According to diffusion Monte Carlo on cohesion (with LDA's fixed nodes), orthorhombic magnesium tetraboride (MgB$_4$) (Pnma) has a cohesive energy by diffusion Monte Carlo of 5.26 eV per atom.

According to diffusion Monte Carlo on cohesion (with LDA's fixed nodes), monoclinic N$_3$PSi (Cc) has a cohesive energy by diffusion Monte Carlo of 5.34 eV per atom.